barium bismuth indium sulfide (Ba2BiInS5) in No. 36, at 300 kelvin
functional: r2SCAN+rVV10
phonon frequency below which 50% of the heat is carried: 33 cm^-1
phonon frequency below which 90% of the heat is carried: 97 cm^-1

magnesium manganese selenide (Mg3MnSe4) in No. 31, at 300 kelvin
functional: r2SCAN+rVV10
phonon frequency below which 50% of the heat is carried: 40 cm^-1
phonon frequency below which 90% of the heat is carried: 93 cm^-1

omega-phase titanium, at 600 kelvin
functional: r2SCAN
phonon frequency below which 50% of the heat is carried: 170 cm^-1
phonon frequency below which 90% of the heat is carried: 234 cm^-1

barium platinum titanium oxide (Ba6PtTi5O18) in No. 156, at 600 kelvin
functional: r2SCAN
phonon frequency below which 50% of the heat is carried: 57 cm^-1
phonon frequency below which 90% of the heat is carried: 209 cm^-1

LiCa4B3N6 in Im-3m, at 600 K
functional: r2SCAN
phonon frequency below which 50% of the heat is carried: 109 cm^-1
phonon frequency below which 90% of the heat is carried: 229 cm^-1

FeGeOS in No. 29, at 300 kelvin
functional: r2SCAN
phonon frequency below which 50% of the heat is carried: 41 cm^-1
phonon frequency below which 90% of the heat is carried: 126 cm^-1

cesium calcium sulfide (Cs6CaS4) in No. 186, at 300 kelvin
functional: r2SCAN+rVV10
phonon frequency below which 50% of the heat is carried: 16 cm^-1
phonon frequency below which 90% of the heat is carried: 46 cm^-1

barium magnesium bismuth antimonide (BaMg2BiSb) in No. 156, at 300 kelvin
functional: r2SCAN+rVV10
phonon frequency below which 50% of the heat is carried: 46 cm^-1
phonon frequency below which 90% of the heat is carried: 80 cm^-1

cesium gadolinium molybdenum oxide (CsGdMo2O8) in No. 13, at 300 kelvin
functional: r2SCAN
phonon frequency below which 50% of the heat is carried: 63 cm^-1
phonon frequency below which 90% of the heat is carried: 402 cm^-1

SrAg2SnSeS3 in P1, at 300 K
functional: r2SCAN+rVV10
phonon frequency below which 50% of the heat is carried: 27 cm^-1
phonon frequency below which 90% of the heat is carried: 97 cm^-1

palladium chromium fluoride (PdCrF6) in No. 2, at 300 kelvin
functional: r2SCAN+U
phonon frequency below which 50% of the heat is carried: 73 cm^-1
phonon frequency below which 90% of the heat is carried: 171 cm^-1

calcium zinc oxide (Ca2ZnO3) in No. 36, at 600 kelvin
functional: r2SCAN
phonon frequency below which 50% of the heat is carried: 74 cm^-1
phonon frequency below which 90% of the heat is carried: 194 cm^-1

Ba4GeP4 in No. 218, at 300 kelvin
functional: r2SCAN+rVV10
phonon frequency below which 50% of the heat is carried: 28 cm^-1
phonon frequency below which 90% of the heat is carried: 46 cm^-1

RhPS in No. 198, at 600 kelvin
functional: r2SCAN
phonon frequency below which 50% of the heat is carried: 100 cm^-1
phonon frequency below which 90% of the heat is carried: 199 cm^-1

BaSc2Si3O10 in No. 11, at 600 kelvin
functional: r2SCAN
phonon frequency below which 50% of the heat is carried: 58 cm^-1
phonon frequency below which 90% of the heat is carried: 365 cm^-1

cesium rubidium zinc arsenide (Cs2Rb2ZnAs2) in No. 166, at 300 kelvin
functional: r2SCAN+rVV10
phonon frequency below which 50% of the heat is carried: 24 cm^-1
phonon frequency below which 90% of the heat is carried: 58 cm^-1

YSc2N3 in Immm, at 600 K
functional: r2SCAN
phonon frequency below which 50% of the heat is carried: 112 cm^-1
phonon frequency below which 90% of the heat is carried: 343 cm^-1

nickel scandium oxide (Ni2Sc2O7) in No. 227, at 300 kelvin
functional: r2SCAN+U
phonon frequency below which 50% of the heat is carried: 87 cm^-1
phonon frequency below which 90% of the heat is carried: 245 cm^-1

ZrSe2S in No. 11, at 300 kelvin
functional: r2SCAN+rVV10
phonon frequency below which 50% of the heat is carried: 46 cm^-1
phonon frequency below which 90% of the heat is carried: 110 cm^-1

Li2PdF6 in P42/mnm, at 300 K
functional: r2SCAN
phonon frequency below which 50% of the heat is carried: 68 cm^-1
phonon frequency below which 90% of the heat is carried: 207 cm^-1

barium germanide (Ba2Ge) in No. 62, at 300 kelvin
functional: r2SCAN
phonon frequency below which 50% of the heat is carried: 25 cm^-1
phonon frequency below which 90% of the heat is carried: 83 cm^-1